Compound  Space group  Method  Remark  Result
Sc3Ru2Tl  P4/mmm  SG4  -  unit-cell volume 108.3 Å³; number of formula units Z 1
Ba2SrWO6  C2/m  GGA-PBEsol  -  unit-cell volume (20 atoms) 312.0 Å³
Rh  Fm-3m  PET-MAD-S 1.6 (machine-learned potential)  -  unit-cell volume (4 atoms) 55.00 Å³; volume per atom 13.75 Å³
CuMoO4-III  -  PET-OMat-S (machine-learned potential)  not the ground state  unit-cell volume 141.3 Å³; number of atoms in the cell 12; volume per atom 11.77 Å³